DFT results

r2SCAN gives a C interstitial defect in Al5 Pd6 (Immm, orthorhombic) (remark: sensitive to the k-mesh, with the framework broken) a C–host binding energy for a single guest atom of -2.79 eV.